Computed values

MgGaAlO4 (P4122) by DFT-r2SCAN -> average QTAIM atomic volume of Mg 4.3 Å³, average QTAIM atomic volume of Ga 6.8 Å³, average QTAIM atomic volume of Al 3.7 Å³, average QTAIM atomic volume of O 13.3 Å³
gallium mononitride, Mg-on-Ga substitution complexed with a P-on-N substitution by DFT-r2SCAN (remark: Mg_Ga–P_N(+5) may not be converged; Mg_Ga–P_N can rearrange into a lower defect) -> metastable charge-state transition level (+5/+4) referenced to the VBM 1.11 eV
Rb₃CoRh₂S₆ (C2/m, no. 12) by DFT-r2SCAN -> splitting of the top two valence bands 0.18 eV
AlB₃N₄ (P4̄3m, no. 215), -1.5% axial strain in the [110] direction by HSE06+BSE -> refractive index n at 589 nm with electron-hole interaction 2.194
ordered GaP₀.₅As₀.₅ (C2/m, no. 12) by DFT-r2SCAN -> lowest optical phonon frequency at Γ (imaginary shown as negative) 61.98 cm-1, lattice thermal conductivity at 300 K, averaged over x, y and z 26.58 W m⁻¹ K⁻¹, lattice thermal conductivity (κxx + κyy + κzz)/3 at 300 K with one isotope per element 27.15 W m⁻¹ K⁻¹ [observed: GaP0.5As0.5 (alloy, F-43m): thermal conductivity 0.14 W/(cm K) (polycrystal, 273 K, Te-, Se- or Si-doped, n = 2-4e18 cm-3)]
discandium trisulfide (Fddd, no. 70), Al-on-Sc substitution, 16g position, fractional coordinates 0.12, 0.12, 0.04, growth environment where the defect forms most readily by r2SCAN with HSE06 band edges -> formation energy at the VBM for charge state +2 0.56 eV, formation energy at the VBM for charge state 0 0.41 eV
Na₂Zn₇Al (P4̄m2, no. 115) by DFT-HSE06 -> E_f 0.06 eV/atom
Hg₂Zn₅O₇ (I4̄m2, no. 119) by MACE-MPA-0+D3(BJ) (machine-learned potential) -> E_f -1.21 eV/atom
LiCa₂AgBr₆ (R3, no. 146), +4.5% axial strain in the [11̄00] direction by DFT-HSE06 -> lowest optical phonon frequency at Γ (imaginary shown as negative) 30.15 cm-1
MoBiAs (C2/m, no. 12) by DFT (LDA) -> E_f 0.18 eV/atom
ordered CuI₀.₂₅Br₀.₅Cl₀.₂₅ (I4̄2m, no. 121) by r2SCAN shifted to the HSE06 gap -> calculated E_onset − Eg 0.01 eV, optical absorption edge at 10 μm⁻¹ (direct transitions only) 4.28 eV, α at 589 nm (direct transitions only) 0.00 per μm, photovoltaic efficiency limit of a 0.5 μm film from direct optical transitions 14.4 %
Nb₂Ru₅Al (Pmmm, no. 47) by DFT-r2SCAN -> DOS within ~0.2 eV of EF 0.850 states/eV per atom